DFT results

Compound, Space group, Functional, Result
ScRh3Ga2, Cmmm, r2SCAN, E_above_hull 30 meV atom⁻¹; cohesive energy (E_coh) 5.25 eV atom⁻¹; N(EF) 0.31 per eV per atom; band value of the electronic specific heat coefficient 4.38 mJ/(mol K²); density 9.49 g cm⁻³
tetragonal Mg₅Pt₄Cu, "P4/mmm, #123", r2SCAN, E_above_hull 36 meV atom⁻¹; cohesive energy (E_coh) 4.26 eV atom⁻¹; N(EF) 0.23 per eV per atom; band value of the electronic specific heat coefficient 5.4 mJ/(mol K²); density 10.42 g cm⁻³; formation energy E_f calculated with spin–orbit coupling (SOC) -0.707 eV atom⁻¹
YCo2RuC, P4/mmm, r2SCAN, E_above_hull 146 meV atom⁻¹; cohesive energy (E_coh) 5.60 eV atom⁻¹; N(EF) 0.44 per eV per atom; band value of the electronic specific heat coefficient 5.15 mJ/(mol K²); density 8.27 g cm⁻³
orthorhombic germanium ditelluride (GeTe2), "Ibam, #72", r2SCAN+rVV10, E_above_hull 61 meV atom⁻¹; cohesive energy (E_coh) 3.01 eV atom⁻¹; N(EF) 0.13 per eV per atom; band value of the electronic specific heat coefficient 0.90 mJ/(mol K²); density 5.25 g cm⁻³; formation energy E_f calculated with spin–orbit coupling (SOC) 0.015 eV atom⁻¹